Calculated properties

formula; space group; functional; remark; result
HfZr₂SnO₈; Amm2; PBEsol; -; "conventional cell volume (Z = 2) 267.1 Å³; volume per atom 11.13 Å³"
Ti2TaSiGe5; C2; PET-OMAD-S (machine-learned potential); -; unit-cell volume (Z = 2) 275.4 Å³
HfGe₂SiO₈; Pmm2; PBE+D3(BJ); -; volume of the conventional unit cell (Z = 1) 131.0 Å³
BiTe; Fm3̄m; PBEsol; -; "unit cell volume 260.3 Å³; number of formula units Z 4; volume per atom 32.54 Å³"
AgBiTe₂; P4/mmm; r2SCAN; -; "conventional cell volume (Z = 1) 119.5 Å³; volume per atom 29.88 Å³"
LuIn₃; Pm3̄m; PBE; -; "unit cell volume 98.87 Å³; number of atoms in the cell 4"
MgSnO₃; I4/mcm; rigid-ion Morse (force field); -; "unit cell volume 238.7 Å³; number of formula units Z 4"
Hf₂NiSi₃; Fmmm; PET-OMat-S (machine-learned potential); -; "cell volume V 747.8 Å³; number of atoms in the cell 48; volume per atom 15.58 Å³"
ZnSn5O6; P4mm; PBE+D3(BJ); -; unit cell volume (12 atoms) 207.6 Å³
NiP; Pbca; PBEsol; -; volume of the conventional unit cell (Z = 8) 196.1 Å³
HfGe₂O₆; C2/c; r2SCAN; -; unit cell volume (Z = 4) 505.4 Å³
Nb₂MoSe₄S₂; R3m; r2SCAN+rVV10; -; "cell volume (hexagonal axes) 563.2 Å³; number of formula units Z 3"
HfZrGe2Se8; P2; PBEsol; doubtful: it relaxed to a cell whose proportions differ from the given one's by over 8%; "unit cell volume 313.6 Å³; number of formula units Z 1"
Cs₂NaYBi₂; P4̄m2; r2SCAN+rVV10; -; "conventional cell volume 250.3 Å³; number of formula units Z 1"
MgBeO₂; P6₃mc; r2SCAN; -; unit-cell volume (8 atoms) 74.80 Å³
TiCo; Pm3̄m; MEAM (force field); -; volume of the unit cell (Z = 1) 24.93 Å³
B₄PN₃; P4̄3m; PET-OMat-S (machine-learned potential); -; "unit cell volume (8 atoms) 59.03 Å³; volume per atom 7.379 Å³"
Zr₅Zn₃; Im3̄m; r2SCAN; -; "cell volume V 311.2 Å³; number of atoms in the cell 16; volume per atom 19.45 Å³"
Na₃Sr₃Zn₃Bi₂As; Imm2; PBEsol; -; "conventional cell volume (Z = 2) 648.6 Å³; volume per atom 27.02 Å³"
NiAl31O48; P1; r2SCAN; -; "unit cell volume 681.6 Å³; number of formula units Z 1; volume per atom 8.520 Å³"
Rb₂LiRhH₆; P3̄m1; r2SCAN; -; "unit cell volume (10 atoms) 150.8 Å³; volume per atom 15.08 Å³"
NbPt₂S₄Se₂; C2/m; rev-vdW-DF2; -; unit cell volume (Z = 2) 363.9 Å³
TlGaO2; Ima2; r2SCAN+rVV10; -; "cell volume 247.7 Å³; number of atoms in the cell 16; volume per atom 15.48 Å³"
zinc-blende SiGe; -; GFN1-xTB (tight binding); -; "unit-cell volume 185.2 Å³; number of formula units Z 4; volume per atom 23.15 Å³"